When Co₄ScSi₂ (P4₂/mnm) is calculated with r²SCAN, the average volume per atom is 13 A^3/atom.